Calculated properties

crystal	space group	functional	remark	result
TlV3O8	P21/m	r2SCAN, harmonic, at constant volume	-	constant-volume heat capacity at 298 K (r2SCAN, harmonic approximation) 220 J/(mol K)
W75Al18Ta7 glass	-	r2SCAN meta-GGA	a learned potential made the glass; some cells are partly ordered	D(E_F) 0.58 per eV per atom; unrenormalised electronic heat capacity coefficient 1.7 ×10⁻⁴ k_B/K per atom
Co2 Si2 Tb1	I4/mmm	PBEsol+DMFT	-	Sommerfeld coefficient 8.385 mJ/(mol K²)
Ba1 Co1 Na2 O8 V2	P-3	r2SCAN+U	-	vibrational entropy at 50 K 29 J/(mol K); vibrational entropy at 100 K 97 J/(mol K); vibrational entropy at 200 K 225 J/(mol K); vibrational entropy at 298 K 326 J/(mol K); vibrational entropy at 600 K 536 J/(mol K); vibrational entropy at 1000 K 706 J/(mol K)
Ca1 Co2 Ni1 O6	Cm	r2SCAN, harmonic	-	r2SCAN first phonon gap ω_top/ω_bottom (no gap = 1) 1.03; zero-point vibrational energy (ZPVE) from the r2SCAN meta-GGA 81.0 meV per atom; entropy of lattice vibrations at 298 K at the r2SCAN level 136 J/(mol K)
TiPtHg	P4/nmm	PBEsol+DMFT	-	Sommerfeld coefficient 8.304 mJ/(mol K²)
Co2 Sn8 Sr1	Cccm	r2SCAN meta-GGA	-	energy above the ground-state hull 51 meV per atom; cohesive energy 3.51 eV/atom; total DOS at the Fermi energy 0.45 per eV per atom; Sommerfeld parameter γ from the bare DOS at E_F 11.8 mJ/(mol K²); mass density 7.20 g/cm^3; DFT+SOC formation energy -0.111 eV/atom
Sr2InSn	Fm-3m	r2SCAN meta-GGA	-	energy above the ground-state hull 116 meV per atom; cohesive energy 2.91 eV/atom; total DOS at the Fermi energy 0.64 per eV per atom; Sommerfeld parameter γ from the bare DOS at E_F 6.00 mJ/(mol K²); mass density 5.11 g/cm^3; DFT+SOC formation energy -0.604 eV/atom
Fe69Ni16B15 glass	-	r2SCAN meta-GGA	a learned potential made the glass	vibrational entropy at 300 K 3.19 k_B per atom; energy of zero-point motion 44.6 meV per atom
Hf1 N1 Zr1	P3m1	r2SCAN meta-GGA	-	energy above the ground-state hull 20 meV per atom; cohesive energy 6.96 eV/atom; total DOS at the Fermi energy 0.82 per eV per atom; Sommerfeld parameter γ from the bare DOS at E_F 5.76 mJ/(mol K²); mass density 9.85 g/cm^3; DFT+SOC formation energy -1.352 eV/atom
ordered CsBr0.8Cl0.2	Immm	r2SCAN+rVV10	-	vibrational entropy at 50 K 30.8 J/(mol K); vibrational entropy at 100 K 60.0 J/(mol K); vibrational entropy at 200 K 93.0 J/(mol K); vibrational entropy at 298 K 112.6 J/(mol K); vibrational entropy at 600 K 147.2 J/(mol K); vibrational entropy at 1000 K 172.8 J/(mol K)
gadolinium cuprate (Gd2CuO4)	I4/mmm	PBEsol+DMFT	-	Sommerfeld coefficient 3.325 mJ/(mol K²)